Rb2BaO2 [P21/c] / r2SCAN+rVV10 / zz component of the Ba electric-field-gradient tensor in its principal axis system: 18.5 ×10²¹ V/m² / ηQ(Ba): 0.45 / absolute value of eQV_zz/h at the barium nucleus: 105 MHz / highest-frequency Ba NQR line: 54.4 MHz
Fe2CoRh8 [C2/m] / r²SCAN / zz component of the Fe electric-field-gradient tensor in its principal axis system: -0.42 ×10²¹ V/m² / ηQ(Fe): 0.14 / zz component of the Co electric-field-gradient tensor in its principal axis system: 3.20 ×10²¹ V/m² / ηQ(Co): 0.45 / absolute value of eQV_zz/h at the cobalt nucleus: 32.5 MHz / highest-frequency Co NQR line: 6.81 MHz
Rb2NaLuBr6 [Fm-3m] / r2SCAN+rVV10 / zz component of the Rb electric-field-gradient tensor in its principal axis system: 0.00 ×10²¹ V/m² / zz component of the Na electric-field-gradient tensor in its principal axis system: 0.00 ×10²¹ V/m² / zz component of the Lu electric-field-gradient tensor in its principal axis system: 0.00 ×10²¹ V/m² / zz component of the Br electric-field-gradient tensor in its principal axis system: 8.75 ×10²¹ V/m² / ηQ(Br): 0.00 / absolute value of eQV_zz/h at the bromine nucleus: 65.3 MHz
LaYPtCu [Amm2] / r²SCAN / zz component of the La electric-field-gradient tensor in its principal axis system: 3.35 ×10²¹ V/m² / absolute value of eQV_zz/h at the lanthanum nucleus: 16.7 MHz / highest-frequency La NQR line: 3.57 MHz / zz component of the Y electric-field-gradient tensor in its principal axis system: 5.49 ×10²¹ V/m² / ηQ(Y): 0.21
RbKLiAlF6 [R-3m] / r²SCAN / zz component of the Rb electric-field-gradient tensor in its principal axis system: 1.34 ×10²¹ V/m² / ηQ(Rb): 0.00 / absolute value of eQV_zz/h at the rubidium nucleus: 4.31 MHz / highest-frequency Rb NQR line: 2.16 MHz / zz component of the K electric-field-gradient tensor in its principal axis system: 0.143 ×10²¹ V/m² / ηQ(K): 0.00
SrIn5Al [P4/mmm] / r²SCAN / zz component of the Sr electric-field-gradient tensor in its principal axis system: 0.68 ×10²¹ V/m² / ηQ(Sr): 0.00 / absolute value of eQV_zz/h at the strontium nucleus: 5.01 MHz / highest-frequency Sr NQR line: 0.836 MHz / zz component of the Al electric-field-gradient tensor in its principal axis system: -0.14 ×10²¹ V/m² / ηQ(Al): 0.00
C6H18FeHgN4Sb2Se5 [P-1] / r2SCAN+rVV10 / zz component of the Fe electric-field-gradient tensor in its principal axis system: 19.2 ×10²¹ V/m² / ηQ(Fe): 0.31
Y4Ag3In [R-3m] / r²SCAN / zz component of the In electric-field-gradient tensor in its principal axis system: -2.26 ×10²¹ V/m² / ηQ(In): 0.00 / absolute value of eQV_zz/h at the indium nucleus: 42.2 MHz / highest-frequency In NQR line: 7.04 MHz
Ta3FeRu2 [Cmmm] / r²SCAN / zz component of the Fe electric-field-gradient tensor in its principal axis system: -3.57 ×10²¹ V/m² / ηQ(Fe): 0.10 / zz component of the Ru electric-field-gradient tensor in its principal axis system: 1.90 ×10²¹ V/m² / ηQ(Ru): 0.45 / absolute value of eQV_zz/h at the ruthenium nucleus: 21.2 MHz / highest-frequency Ru NQR line: 6.13 MHz
Ca2Au7Al3 [P2/m] / r²SCAN / zz component of the Ca electric-field-gradient tensor in its principal axis system: 2.37 ×10²¹ V/m² / ηQ(Ca): 0.50 / absolute value of eQV_zz/h at the calcium nucleus: 2.34 MHz / highest-frequency Ca NQR line: 0.488 MHz
Cs2AgSbCl6 double perovskite [Fm-3m] / r2SCAN+rVV10 / zz component of the Cs electric-field-gradient tensor in its principal axis system: 0.00 ×10²¹ V/m² / zz component of the Ag electric-field-gradient tensor in its principal axis system: 0.00 ×10²¹ V/m² / zz component of the Sb electric-field-gradient tensor in its principal axis system: 0.00 ×10²¹ V/m² / zz component of the Cl electric-field-gradient tensor in its principal axis system: 13.1 ×10²¹ V/m² / ηQ(Cl): 0.00 / absolute value of eQV_zz/h at the chlorine nucleus: 25.9 MHz
Li2LaPuO2Se2 [P4mm] / r²SCAN / zz component of the Li electric-field-gradient tensor in its principal axis system: 0.033 ×10²¹ V/m² / ηQ(Li): 0.76 / absolute value of eQV_zz/h at the lithium nucleus: 0.032 MHz / highest-frequency Li NQR line: 0.018 MHz / zz component of the La electric-field-gradient tensor in its principal axis system: 8.45 ×10²¹ V/m² / ηQ(La): 0.20
LiPaTa2O8 [C2/m] / r²SCAN / zz component of the Li electric-field-gradient tensor in its principal axis system: -0.102 ×10²¹ V/m² / ηQ(Li): 0.32 / absolute value of eQV_zz/h at the lithium nucleus: 0.098 MHz / highest-frequency Li NQR line: 0.050 MHz / zz component of the Pa electric-field-gradient tensor in its principal axis system: -24.1 ×10²¹ V/m² / ηQ(Pa): 0.73
PdTi2Se6 [C2/m] / r2SCAN+rVV10 / zz component of the Ti electric-field-gradient tensor in its principal axis system: 1.85 ×10²¹ V/m² / ηQ(Ti): 0.87 / absolute value of eQV_zz/h at the titanium nucleus: 11.1 MHz / highest-frequency Ti NQR line: 2.18 MHz
SrPt3Sn2 [P6/mmm] / r²SCAN / zz component of the Sr electric-field-gradient tensor in its principal axis system: 0.55 ×10²¹ V/m² / ηQ(Sr): 0.00 / absolute value of eQV_zz/h at the strontium nucleus: 4.05 MHz / highest-frequency Sr NQR line: 0.675 MHz / zz component of the Sn electric-field-gradient tensor in its principal axis system: -15.3 ×10²¹ V/m² / ηQ(Sn): 0.00
RbPbScCl6 [P-31c] / r2SCAN+rVV10 / zz component of the Sc electric-field-gradient tensor in its principal axis system: -0.176 ×10²¹ V/m² / ηQ(Sc): 0.00 / absolute value of eQV_zz/h at the scandium nucleus: 0.936 MHz / highest-frequency Sc NQR line: 0.201 MHz / zz component of the Cl electric-field-gradient tensor in its principal axis system: -5.13 ×10²¹ V/m² / ηQ(Cl): 0.61
SrY4Se6 [Cmcm] / r2SCAN+rVV10 / zz component of the Sr electric-field-gradient tensor in its principal axis system: 5.95 ×10²¹ V/m² / ηQ(Sr): 0.35 / absolute value of eQV_zz/h at the strontium nucleus: 43.9 MHz / highest-frequency Sr NQR line: 7.24 MHz
CaYPd2Si4 [Amm2] / r²SCAN / zz component of the Ca electric-field-gradient tensor in its principal axis system: 1.44 ×10²¹ V/m² / ηQ(Ca): 0.19 / absolute value of eQV_zz/h at the calcium nucleus: 1.42 MHz / highest-frequency Ca NQR line: 0.303 MHz / zz component of the Y electric-field-gradient tensor in its principal axis system: 4.55 ×10²¹ V/m² / ηQ(Y): 0.36
Fr2NiCl4 [I4/mmm] / r2SCAN+U+rVV10 / zz component of the Fr electric-field-gradient tensor in its principal axis system: 3.85 ×10²¹ V/m² / ηQ(Fr): 0.00 / zz component of the Ni electric-field-gradient tensor in its principal axis system: -5.73 ×10²¹ V/m² / ηQ(Ni): 0.00 / absolute value of eQV_zz/h at the nickel nucleus: 22.4 MHz / highest-frequency Ni NQR line: 11.2 MHz
Fr2SiF6 [Fm-3m] / r²SCAN / zz component of the Fr electric-field-gradient tensor in its principal axis system: 0.00 ×10²¹ V/m² / zz component of the Si electric-field-gradient tensor in its principal axis system: 0.00 ×10²¹ V/m² / zz component of the F electric-field-gradient tensor in its principal axis system: 11.2 ×10²¹ V/m² / ηQ(F): 0.00
Ca4AgZn3 [Pmm2] / r²SCAN / zz component of the Ag electric-field-gradient tensor in its principal axis system: 6.00 ×10²¹ V/m² / ηQ(Ag): 0.98
SrIr2As2 [I4/mmm] / r²SCAN / zz component of the Sr electric-field-gradient tensor in its principal axis system: -2.30 ×10²¹ V/m² / ηQ(Sr): 0.00 / absolute value of eQV_zz/h at the strontium nucleus: 17.0 MHz / highest-frequency Sr NQR line: 2.83 MHz / zz component of the As electric-field-gradient tensor in its principal axis system: -5.44 ×10²¹ V/m² / ηQ(As): 0.00
CaLaPd2Cu2 [P-3m1] / r²SCAN / zz component of the Ca electric-field-gradient tensor in its principal axis system: -0.99 ×10²¹ V/m² / ηQ(Ca): 0.00 / absolute value of eQV_zz/h at the calcium nucleus: 0.975 MHz / highest-frequency Ca NQR line: 0.209 MHz / zz component of the La electric-field-gradient tensor in its principal axis system: -4.02 ×10²¹ V/m² / ηQ(La): 0.00
BiGaV2S6 [P2_1/m] / r2SCAN+rVV10 / zz component of the Bi electric-field-gradient tensor in its principal axis system: -26.3 ×10²¹ V/m² / ηQ(Bi): 0.97 / absolute value of eQV_zz/h at the bismuth nucleus: 269 MHz / highest-frequency Bi NQR line: 41.2 MHz / zz component of the Ga electric-field-gradient tensor in its principal axis system: 3.71 ×10²¹ V/m² / ηQ(Ga): 0.98